Calculated properties

| crystal | symmetry | method | result |
|---|---|---|---|
| barium oxide (BaO) | P4/nmm | vdW-DF-cx | unit cell volume (Z = 2) 79.22 Å³ |
| O₃RbSb | Pn3̄ | r2SCAN meta-GGA | volume of the conventional unit cell 928.2 Å³; number of atoms in the cell 60 |
| zinc-blende CdS | F-43m | DFT (PBE) | cell volume V (Z = 4) 209.8 Å³ |
| AuInSn2 | P4mm | PET-OMAD-S (machine-learned potential) | cell volume (4 atoms) 93.06 Å³ |
| ScRh2NiB | P4/mmm | WC | unit cell volume (Z = 1) 64.48 Å³; volume per atom 12.90 Å³ |
| L12 PdPt₃ | - | DFT (PBE) | unit cell volume (Z = 1) 61.89 Å³ |
| PbSSe₃Zn₃ | Cm | r2SCAN meta-GGA | unit cell volume 394.1 Å³; number of atoms in the cell 16 |
| Cu₂Ni₇ | C2/m | r2SCAN meta-GGA | volume of the conventional unit cell (18 atoms) 192.7 Å³; volume per atom 10.71 Å³ |
| MoTi | Cmmm | SevenNet-l3i5 (machine-learned potential) | volume of the conventional unit cell 64.38 Å³; number of atoms in the cell 4; volume per atom 16.10 Å³ |
| Cu3PtTe2I3 | P-3m1 | r²SCAN+rVV10 | volume of the conventional unit cell 483.7 Å³; number of atoms in the cell 18 |
| ZnHfN2 | R-3m | DFT-LDA | unit cell volume (hexagonal axes) 159.0 Å³; number of formula units Z 3; volume per atom 13.25 Å³ |
| Mn₉O₁₆Zn₃ | P4̄m2 | r²SCAN+U | unit-cell volume 306.6 Å³; number of atoms in the cell 28 |